DFT results

tetragonal ordered In0.75Ga0.25Sn (P4/mmm, tetragonal)
functional: DFT-r2SCAN
states at Fermi level with spin-orbit coupling: 0.46 per eV per atom

monoclinic AgAu3ZnGa (P21/m, monoclinic)
functional: DFT-r2SCAN
states at Fermi level with spin-orbit coupling: 0.27 per eV per atom

Ti4AuZn5 (C2/m)
functional: DFT-r2SCAN
states at Fermi level with spin-orbit coupling: 0.59 per eV per atom

W3Mo (P2/m)
functional: DFT-r2SCAN
states at Fermi level with spin-orbit coupling: 0.40 per eV per atom

orthorhombic TiPt (Cmcm, orthorhombic)
functional: DFT-r2SCAN
states at Fermi level with spin-orbit coupling: 0.26 per eV per atom
cohesive energy with spin-orbit coupling: 5.89 eV/atom

tetragonal WFe2Pt3 (P4/mmm, tetragonal)
functional: DFT-r2SCAN
states at Fermi level with spin-orbit coupling: 0.47 per eV per atom
cohesive energy with spin-orbit coupling: 5.66 eV/atom

monoclinic Pt2Ag5Au4 (P2/m, monoclinic)
functional: DFT-r2SCAN
states at Fermi level with spin-orbit coupling: 0.33 per eV per atom

tetragonal La8Sn5Bi (I-4, tetragonal)
functional: DFT-r2SCAN
states at Fermi level with spin-orbit coupling: 0.88 per eV per atom

monoclinic Ca2Pt2Al3Sn (Cm, monoclinic)
functional: DFT-r2SCAN
states at Fermi level with spin-orbit coupling: 0.36 per eV per atom

tetragonal Ta2Ru5B2P (P4/mbm, tetragonal)
functional: DFT-r2SCAN
states at Fermi level with spin-orbit coupling: 0.24 per eV per atom
cohesive energy with spin-orbit coupling: 6.75 eV/atom

rhombohedral Zr3Ni8Pt (R3m, rhombohedral)
functional: DFT-r2SCAN
states at Fermi level with spin-orbit coupling: 0.67 per eV per atom
cohesive energy with spin-orbit coupling: 5.37 eV/atom

hexagonal Hf6FeGa2 (P-62m, hexagonal)
functional: DFT-r2SCAN
states at Fermi level with spin-orbit coupling: 0.99 per eV per atom